First-principles data

A (100)-oriented surface of calcium indium oxide (Ca3InO) (Pm-3m) was studied in r²SCAN (remark: on the Ca2O side of (100), with the saddle 0.02 eV below the gas), where its dissociative adsorption barrier of gas-phase NH3 (r2SCAN) equals 0.00 eV.